Computed values

According to r2SCAN, LaCu2F8 (C2) has a conventional cell volume of 286.4 Å³ and a number of formula units Z of 2. At the PET-OMat-S (machine-learned potential) level, Ba2InBi5 (I4mm) shows a unit cell volume of 557.9 Å³, a number of atoms in the cell of 16 and a volume per atom of 34.87 Å³. According to PBEsol, Ta5CrC3Si3 (Cm) has a cell volume of 313.4 Å³ and a number of formula units Z of 2. According to optB88-vdW, InAsSSe3 (P1) has a unit-cell volume of 171.3 Å³ and a number of formula units Z of 1. At the GFN1-xTB (tight binding) level, In4AsN3 (P-43m) shows a volume of the unit cell (Z = 1) of 155.4 Å³. According to r2SCAN, AgIn2 (Fm-3m) has a conventional cell volume (12 atoms) of 289.9 Å³. According to r2SCAN+U, CsLiNpBr6 (P-31c) has a cell volume V (Z = 2) of 728.1 Å³ and a volume per atom of 40.45 Å³. At the rSCAN level, PbSnS3 (P4/mbm) shows a volume of the unit cell (Z = 2) of 236.5 Å³ and a volume per atom of 23.65 Å³. According to PBEsol, TlIn3S4 (I-42m) has a cell volume V of 390.2 Å³, a number of formula units Z of 2 and a volume per atom of 24.39 Å³. At the GAM level, WMoRhCu (Pmmm) shows a conventional cell volume (4 atoms) of 57.83 Å³. At the HSE06 level, Tl4CdNb2O8 (P-4) shows a unit cell volume of 373.6 Å³ and a number of formula units Z of 1. According to r2SCAN, Ca6RuO8 (Fm-3m) has a volume of the unit cell (Z = 4) of 838.8 Å³.